First-principles data

r2SCAN+rVV10 shifted to the HSE06 gap run on Pd(NH₃)₂(NO₂)₂ (space group P1̄, no. 2) finished: onset of direct absorption at 1 per μm = 4.09 eV, theoretical onset above band gap = 0.31 eV, onset of direct absorption at 10 per μm = 4.23 eV, direct absorption at 589 nm = 0.00 per μm, efficiency of an ideal solar cell 0.5 μm thick by direct absorption = 0.0 %
r2SCAN shifted to the HSE06 gap run on Yb₂Si₂O₇ (space group C2/m, no. 12) finished: onset of direct absorption at 1 per μm = 4.80 eV, theoretical onset above band gap = 0.00 eV, onset of direct absorption at 10 per μm = 5.33 eV, direct absorption at 589 nm = 0.00 per μm, efficiency of an ideal solar cell 0.5 μm thick by direct absorption = 0.0 %
r2SCAN shifted to the HSE06 gap run on K₂Cr₃O₁₀ (space group P2₁/c, no. 14) finished: onset of direct absorption at 1 per μm = 3.47 eV, theoretical onset above band gap = 0.02 eV, onset of direct absorption at 10 per μm = 4.06 eV, direct absorption at 589 nm = 0.00 per μm, efficiency of an ideal solar cell 0.5 μm thick by direct absorption = 1.1 %
r2SCAN shifted to the HSE06 gap run on Li4ScSbO6 (space group C2) finished: onset of direct absorption at 1 per μm = 5.76 eV, theoretical onset above band gap = 0.20 eV, onset of direct absorption at 10 per μm = 6.20 eV, direct absorption at 589 nm = 0.00 per μm, efficiency of an ideal solar cell 0.5 μm thick by direct absorption = 0.0 %
r2SCAN+U shifted to the HSE06 gap run on Fr₃CaMn₂F₉ (space group P3̄m1, no. 164) finished: onset of direct absorption at 1 per μm = 6.91 eV, theoretical onset above band gap = 0.97 eV, onset of direct absorption at 10 per μm = 7.74 eV, direct absorption at 589 nm = 0.00 per μm, efficiency of an ideal solar cell 0.5 μm thick by direct absorption = 0.0 %
r2SCAN shifted to the HSE06 gap run on BaCdB₂O₅ (space group C2, no. 5) finished: onset of direct absorption at 1 per μm = 4.98 eV, theoretical onset above band gap = 0.44 eV, onset of direct absorption at 10 per μm = 6.47 eV, direct absorption at 589 nm = 0.00 per μm, efficiency of an ideal solar cell 0.5 μm thick by direct absorption = 0.0 %
r2SCAN shifted to the HSE06 gap with spin–orbit coupling run on Rb4PbBr6 (space group R-3c) finished: onset of direct absorption at 1 per μm = 3.91 eV, theoretical onset above band gap = 0.01 eV, onset of direct absorption at 10 per μm = 3.94 eV, direct absorption at 589 nm = 0.00 per μm, efficiency of an ideal solar cell 0.5 μm thick by direct absorption = 0.1 %
r2SCAN+rVV10 shifted to the HSE06 gap run on C₁₅H₁₀Br₂N₂O₂ (space group P1̄, no. 2) finished: onset of direct absorption at 1 per μm = 2.84 eV, theoretical onset above band gap = 0.01 eV, onset of direct absorption at 10 per μm = 3.07 eV, direct absorption at 589 nm = 0.00 per μm, efficiency of an ideal solar cell 0.5 μm thick by direct absorption = 5.9 %